Computed values

Y2Ru3Rh (#166) / DFT (r2SCAN) / ħω_p (intraband, unscreened) 3.71 eV / minimum unscreened ħω_p over polarizations 2.87 eV / lowest volume plasmon energy E_p 10.28 eV / plasmonic figure of merit −ε′/ε″ at 633 nm 0.47 / solar absorptance α_s (opaque) 31 % / fraction of daylight transmitted by a 10-nm-thick film 13 %
RbAgAsCl6 (#5) / r²SCAN+SOC / computed E_g 0.0 eV
calcite-type VBO3, neutral vacant vanadium site (Va_V), vanadium-rich environment / r²SCAN+U / formation energy E_f 7.0 eV
Sc3Mg2Hf2 (Cmmm) / DFT (r2SCAN) / V_zz at the Mg nucleus -1.12 ×10²¹ V/m² / η of the EFG at Mg 0.65 / magnitude of the Mg quadrupole coupling constant 5.39 MHz / highest Mg NQR frequency 1.51 MHz / V_zz at the Hf nucleus 9.06 ×10²¹ V/m² / η of the EFG at Hf 0.79
HfMnAl5 (#123) / DFT (r2SCAN) / N(E_F) with SOC 0.27 per eV per atom / cohesive energy with SOC 4.18 eV atom⁻¹
BaAg2SiTe2Se2 (#5), conduction electrons / r²SCAN+SOC (remark: The undoped crystal's own electrons and holes change the coefficient by 10 μV/K or more up to 10¹⁸ per cm³ at 600 K and up to 10¹⁹ at 900 K, and the second set's often at heavier doping and lower temperature too. Those values hang on the gap, and on giving electrons and holes the same relaxation time. r2SCAN usually makes a gap too narrow. HSE06 gives these bands a gap of 0.93 eV) / Seebeck coefficient at 900 K and a carrier concentration of 1e+18 cm⁻³ -116 μV K⁻¹ / Seebeck coefficient at 900 K and a carrier concentration of 1e+19 cm⁻³ -326 μV K⁻¹ / Seebeck coefficient at 900 K and a carrier concentration of 1e+20 cm⁻³ -170 μV K⁻¹ / Seebeck coefficient at 900 K and a carrier concentration of 1e+21 cm⁻³ -84 μV K⁻¹
CuNbO3 (#14), conduction electrons / r²SCAN+SOC (remark: The undoped crystal's own electrons and holes change the coefficient by 10 μV/K or more up to 10¹⁸ per cm³ at 600 K and up to 10¹⁹ at 900 K, and the second set's often at heavier doping and lower temperature too. Those values hang on the gap, and on giving electrons and holes the same relaxation time. r2SCAN usually makes a gap too narrow. HSE06 gives these bands a gap of 1.80 eV) / Seebeck coefficient at 900 K and a carrier concentration of 1e+18 cm⁻³ -446 μV K⁻¹ / Seebeck coefficient at 900 K and a carrier concentration of 1e+19 cm⁻³ -493 μV K⁻¹ / Seebeck coefficient at 900 K and a carrier concentration of 1e+20 cm⁻³ -358 μV K⁻¹ / Seebeck coefficient at 900 K and a carrier concentration of 1e+21 cm⁻³ -181 μV K⁻¹
AgAu3Sn2 (#63) / DFT (r2SCAN) / ΔH_f -0.1 eV atom⁻¹
HfTa2Fe3 (#123) / mBEEF / ΔH_f -0.2 eV atom⁻¹
Cu2AsO4 (#141) / r²SCAN+U / optical reflectivity R at 450 nm 14 % / optical reflectivity R at 550 nm 14 % / optical reflectivity R at 633 nm 11 % / optical reflectivity R at 650 nm 11 %
In3Al2SbTe6 (C2/m) / PET-MAD-S 1.6 (machine-learned potential) / lowest q = 0 optical phonon frequency ν_opt (minus sign if imaginary) 45.69 cm⁻¹
Ti5Fe4Pt (P4/mmm) / DFT (r2SCAN) / μ_Pt 0.05 Bohr magnetons
CaCu5-type LaCo5 (P6/mmm) / DFT (r2SCAN) / elongation of the crystal's equilibrium form 1.149 / flatness of the Wulff construction 1 / area fraction of the dominant facet family in the Wulff shape 33 % / average surface energy γ_avg of the Wulff particle 1.60 J/m^2 / particle sphericity from the Wulff construction 0.97
C12H14N4O6Hg (#2) / r²SCAN+D3(BJ) / ΔH_f -0.4 eV atom⁻¹
Na2BSO4F3 (#2) / DFT (r2SCAN) / K_0 30 GPa
rock salt SrS(210) surface (#225), top layer SrS, then SrS, from the bulk band edges / hybrid DFT (HSE06) / surface ionization energy 5.2 eV
KCe2CuSe4 (#63) / r²SCAN+rVV10 / average partial charge on potassium by Bader partitioning 0.83 e / average partial charge on cerium by Bader partitioning 1.78 e / average partial charge on copper by Bader partitioning 0.34 e / average partial charge on selenium by Bader partitioning -1.18 e
Na2Ge2S5 (Cmcm) / DFT (r2SCAN) / ε(0) 10
LaOsGe3(100) surface (#107) / DFT (r2SCAN) / surface formation energy 1.2 J/m^2
ZrCuGe2(112) surface (#129) / DFT (r2SCAN) / work function Φ 4.5 eV
Sc2HfN (#166) / DFT (r2SCAN) / ρ_calc 6.71 g/cc / decomposition energy (negative if stable) 111 meV per atom / E_coh per atom 5.79 eV atom⁻¹ / density of states at the Fermi level 0.82 per eV per atom
LaCo2In9 (#191) / DFT (r2SCAN) / V_zz at the La nucleus -3.94 ×10²¹ V/m² / η of the EFG at La 0.00 / magnitude of the La quadrupole coupling constant 19.6 MHz / highest La NQR frequency 4.21 MHz / V_zz at the Co nucleus -0.98 ×10²¹ V/m² / η of the EFG at Co 0.00
Hf2TiN(010) surface (#71), 8.1 Å thick film / DFT (r2SCAN) / work function Φ 3.4 eV
S (#154), (11-20) biaxial strain, ε_∥ = +4.5%, ε_⊥ = 0 / DFT (LDA) / computed E_g (direct) 1.831 eV
ordered Mg0.5Zn0.5Na2SiSe4 (#38), pressurized to 1 GPa / DFT (r2SCAN) / volume 26 A^3/atom
Sc2GaN3 (P2/m) / DFT (r2SCAN) / ρ_calc 4.84 g/cc / decomposition energy (negative if stable) 193 meV per atom / E_coh per atom 5.69 eV atom⁻¹
Y7Au2S2 (#44) / DFT (r2SCAN) / elastic stiffness constant C11 115 GPa / elastic stiffness constant C12 59.9 GPa / elastic stiffness constant C13 46.3 GPa / elastic stiffness constant C22 111 GPa / elastic stiffness constant C23 37.0 GPa / elastic stiffness constant C33 97.9 GPa
ordered MgSiAs1.5P0.5(101) surface (#5) / DFT (r2SCAN) / surface formation energy 0.8 J/m^2
perovskite-type CeRh3B / DFT (r2SCAN) / B 2p orbital occupancy per atom 2.4 / B 2p-band center vs. E_F (occupied states) -4.65 eV
amorphous Ge43Sb25Se32 / r²SCAN+rVV10 (remark: a learned potential made the glass) / density d 5.25 g/cc
SrYZn (#139) / DFT (PBEsol) / volume 31 A^3/atom
CuAu2F8 (P21/c), (011) surface, ending in F over F, Au and F / DFT (r2SCAN) / outward shift δz of outer F atoms with respect to mid-slab -0.19 Å